Computed values

According to r2SCAN+rVV10, monoclinic Cs<sub>3</sub>HoSc<sub>2</sub>Te<sub>6</sub> (cesium holmium scandium telluride) (C2/m, #12) has an a-axis electron effective mass of 0.50 mₑ, an electron m* (∥ b) of 0.50 mₑ and an effective mass of electrons along the ab-plane normal of 0.76 mₑ.